NiSrSb in Pnma was studied in r²SCAN, where its net magnetization equals 0.00 μB per atom.
Within r²SCAN, Bi2Cd2LiCs in P-3m1 is found to have a net magnetization of 0.00 μB per atom.